Simulation summary

compound, space group, system, theory, result
intermetallic Li8Zn, I4/mmm, -, PBEsol, reflectivity R(λ = 589 nm) 88.89 %; real part of the complex refractive index at 589 nm 0.310; Im(ñ) at 589 nm 3.075; real part of the complex refractive index at 193 nm 0.393; Im(ñ) at 193 nm 0.942
Ag16Al8ReB7Se32, P-4, -, HSEsol, magnetic moment 0.00 Bohr magnetons per atom
GaAlO3 (gallium aluminum oxide), Pna21, "substitutional chromium impurity at the gallium site, 4a (0.18, 0.15, 0)", HSE06, (+/2+) thermodynamic transition level above the valence band edge 0.59 eV; (+/2+) thermodynamic transition level below the conduction band edge 4.70 eV; (0/+) thermodynamic transition level above the valence band edge 2.20 eV; (0/+) thermodynamic transition level below the conduction band edge 3.09 eV; (−/0) thermodynamic transition level above the valence band edge 4.16 eV; (−/0) thermodynamic transition level below the conduction band edge 1.12 eV
LiAgGa2Te4 (lithium silver gallium telluride), I-4, "uniaxial ε_[110] = +3.6%, ε_⊥ = 0", PBEsol, lowest optical phonon frequency at Γ (imaginary shown as negative) 37.30 cm-1